First-principles data

formula, space group, case, observed, functional, remark, result
rhombohedral Zr2VAl3, R-3m, +1.2% uniaxial strain along [0001], -, PBEsol+DMFT, -, electronic specific-heat coefficient γ 26.340 mJ/(mol K²)
Co3PtNi2, -, "(001)-oriented slab, about 10 Å thick, with Ru for the outermost Co", -, PBEsol+DMFT, -, electronic specific-heat coefficient γ 84.60 mJ/(mol K²)
Pd2AuSn4, C2/m, -, -, r²SCAN, -, energy above the convex hull 49 meV/atom; atomisation energy per atom 3.81 eV/atom; DOS(EF) 0.34 per eV per atom; band-structure Sommerfeld coefficient γ_band 5.67 mJ/(mol K²); ρ_calc 9.48 g/cm³; formation energy per atom including spin-orbit coupling -0.286 eV/atom
orthorhombic PuRuAsH2, Cmcm, -, -, r²SCAN, -, energy above the convex hull 0.0 meV/atom; atomisation energy per atom 4.04 eV/atom; DOS(EF) 0.51 per eV per atom; band-structure Sommerfeld coefficient γ_band 6.05 mJ/(mol K²); ρ_calc 11.28 g/cm³; formation energy per atom including spin-orbit coupling -0.616 eV/atom
monoclinic TlErP2Se6, P2_1, -, -, r2SCAN+rVV10, -, S_vib(50 K) 69 J/(mol K); S_vib(100 K) 163 J/(mol K); S_vib(200 K) 295 J/(mol K); S_vib(298 K) 384 J/(mol K); S_vib(600 K) 550 J/(mol K); S_vib(1000 K) 676 J/(mol K)
K3Eu(PO4)2, P21/m, -, -, r²SCAN, -, molar heat capacity at constant volume at 50 K 60 J/(mol K); molar heat capacity at constant volume at 100 K 139 J/(mol K); molar heat capacity at constant volume at 200 K 213 J/(mol K); molar heat capacity at constant volume at 298 K 255 J/(mol K); molar heat capacity at constant volume at 600 K 312 J/(mol K); molar heat capacity at constant volume at 1000 K 335 J/(mol K)
orthorhombic Ca3Rh, Pnma, -, -, r²SCAN, -, energy above the convex hull 0.0 meV/atom; atomisation energy per atom 3.23 eV/atom; DOS(EF) 0.53 per eV per atom; band-structure Sommerfeld coefficient γ_band 5.00 mJ/(mol K²); ρ_calc 3.13 g/cm³
NiAl3, Pmmm, -, -, PBEsol+DMFT, -, electronic specific-heat coefficient γ 3.932 mJ/(mol K²)
amorphous As19Si18Sb5Se58, -, -, -, r2SCAN+rVV10, a learned potential made the glass, lattice vibrational entropy at room temperature 4.57 k_B per atom; ZPE 33.4 meV/atom
cubic IrPdCuAl, F-43m, -, -, PBEsol+DMFT, -, electronic specific-heat coefficient γ 3.280 mJ/(mol K²)
hexagonal Sc6Sn2Ge, P-62m, -, -, r²SCAN, -, energy above the convex hull 10 meV/atom; atomisation energy per atom 4.55 eV/atom; DOS(EF) 0.40 per eV per atom; band-structure Sommerfeld coefficient γ_band 8.37 mJ/(mol K²); ρ_calc 4.69 g/cm³; formation energy per atom including spin-orbit coupling -0.712 eV/atom
hexagonal ScTe, P-6m2, -, -, r²SCAN, -, lowest Γ-point phonon frequency excluding acoustic modes (imaginary reported as negative) 198.5 cm⁻¹; mean linear expansion coefficient α at room temperature 13.81 ppm/°C; linear thermal expansion coefficient perpendicular to the c axis at room temperature 15.28 ppm/°C; linear thermal expansion coefficient parallel to the c axis at room temperature 10.86 ppm/°C; Grüneisen constant γ at room temperature 1.703; isobaric heat capacity Cp at room temperature 50.54 J/(mol K)
hexagonal Zr5CuBi3, P6_3/mcm, -, -, r²SCAN, -, energy above the convex hull 0.0 meV/atom; atomisation energy per atom 4.84 eV/atom; DOS(EF) 0.50 per eV per atom; band-structure Sommerfeld coefficient γ_band 10.53 mJ/(mol K²); ρ_calc 9.66 g/cm³; formation energy per atom including spin-orbit coupling -0.446 eV/atom
orthorhombic Ce5Rh4, Pnma, -, Sommerfeld coefficient = 450 mJ/(mol K²) (from above the ordering temperature), r²SCAN, -, energy above the convex hull 11 meV/atom; atomisation energy per atom 5.33 eV/atom; DOS(EF) 1.56 per eV per atom; band-structure Sommerfeld coefficient γ_band 33.21 mJ/(mol K²); ρ_calc 8.89 g/cm³
monoclinic Rb5Hg2F12, C2/m, -, -, r²SCAN, -, energy above the convex hull 72 meV/atom; atomisation energy per atom 2.90 eV/atom; DOS(EF) 0.20 per eV per atom; band-structure Sommerfeld coefficient γ_band 8.9 mJ/(mol K²); ρ_calc 4.55 g/cm³; formation energy per atom including spin-orbit coupling -2.101 eV/atom
ScCuSn, P-62m, -, -, r²SCAN, -, energy above the convex hull 93 meV/atom; atomisation energy per atom 4.24 eV/atom; DOS(EF) 0.18 per eV per atom; band-structure Sommerfeld coefficient γ_band 1.29 mJ/(mol K²); ρ_calc 6.65 g/cm³; formation energy per atom including spin-orbit coupling -0.515 eV/atom